Compound & Space group & Theory & Result \\
\hline
double perovskite MgBa$_{2}$TeO$_{6}$ & - & HSE06 & cell volume V 536.0 Å³; number of formula units Z 4; volume per atom 13.40 Å³ \\
tetragonal ZnPdBaSb$_{2}$ & P4/nmm & PET-MAD-S 1.6 (machine-learned potential) & volume of the unit cell (Z = 2) 252.6 Å³; volume per atom 25.26 Å³ \\
triclinic MoMgO$_{3}$ & P-1 & r²SCANh & volume of the unit cell 103.4 Å³; number of formula units Z 2 \\
Sr11Ga4Sn3 & Fm-3m & PBEsol & unit cell volume 4916 Å³; number of formula units Z 8 \\